Simulation summary

tetragonal Ru2AgNi [No. 99]; r²SCAN; conventional cell volume: 55.00 Å³; number of atoms in the cell: 4
Ba2ZrTiO6 [P4/mmm]; rigid-ion Morse (force field); unit cell volume: 137.7 Å³; number of formula units Z: 1; volume per atom: 13.77 Å³
tetragonal Y4Al2O [No. 139]; r²SCAN; cell volume: 337.6 Å³; number of atoms in the cell: 14; volume per atom: 24.11 Å³
orthorhombic sodium magnesium fluoride [No. 63]; GGA-PBEsol; cell volume V: 220.9 Å³; number of formula units Z: 4; volume per atom: 11.05 Å³
alpha-cuprous aluminum tetrachloride; r²SCAN+rVV10; conventional cell volume (12 atoms): 280.4 Å³; volume per atom: 23.37 Å³
La2RuAlO6 [P4/mmm]; CHGNet 0.3.0 (machine-learned potential); unit cell volume: 119.2 Å³; number of formula units Z: 1; volume per atom: 11.92 Å³
AgSbF7 [Pnma]; r²SCAN; unit cell volume (Z = 4): 573.5 Å³; volume per atom: 15.93 Å³
cubic MgNiTe [No. 216]; r²SCAN+rVV10; cell volume (Z = 4): 219.8 Å³
HfTiSn2Se2Te6 [P1]; r²SCAN+D3(BJ); unit cell volume: 359.3 Å³; number of formula units Z: 1
Ge2P2Se6 [Pc]; r²SCAN+rVV10; volume of the conventional unit cell: 509.6 Å³; number of formula units Z: 2; volume per atom: 25.48 Å³
tetragonal Ge2SbO6 [No. 136]; r²SCAN; unit cell volume (Z = 2): 193.3 Å³; volume per atom: 10.74 Å³
rhombohedral Y2SnCl2 [No. 166]; r²SCAN+rVV10; cell volume (hexagonal axes): 424.2 Å³; number of atoms in the cell: 15; volume per atom: 28.28 Å³
hexagonal SnSiC2 [No. 186]; PET-MAD-S 1.6 (machine-learned potential); cell volume V: 105.3 Å³; number of formula units Z: 2; volume per atom: 13.16 Å³
CuAu-ordered silver indium selenide; r²SCANh; cell volume V (Z = 1): 111.6 Å³; volume per atom: 27.91 Å³
trigonal LiGaSbH [No. 156]; SevenNet-l3i5+D3(BJ) (machine-learned potential); unit cell volume (4 atoms): 72.58 Å³
monoclinic Mn4FeNi5 [No. 10]; MEAM (force field); cell volume: 116.7 Å³; number of formula units Z: 1; volume per atom: 11.67 Å³
GaAlB2Sb4 [Pmm2]; GGA-PBEsol; conventional cell volume: 183.9 Å³; number of atoms in the cell: 8; volume per atom: 22.99 Å³
trigonal InGaSb2 [No. 156]; GGA-PBEsol; volume of the unit cell: 252.7 Å³; number of formula units Z: 2
MgZnO2 [P-4m2]; GGA-PBEsol; unit cell volume: 47.28 Å³; number of formula units Z: 1; volume per atom: 11.82 Å³
trigonal H2PtO2 [No. 164]; LDA+U; unit cell volume (Z = 1): 41.15 Å³
cubic InGa3Se4 [No. 221]; HSE; unit-cell volume: 174.6 Å³; number of formula units Z: 1; volume per atom: 21.83 Å³
hexagonal Ti6AlSiC4 [No. 187]; GGA-PBE; unit cell volume (Z = 1): 149.1 Å³
hexagonal In6SbBi [No. 187]; GGA-PBE; volume of the unit cell (Z = 1): 252.5 Å³
triclinic CdVF6 [No. 2]; r²SCAN+U; volume of the unit cell (8 atoms): 109.9 Å³; volume per atom: 13.74 Å³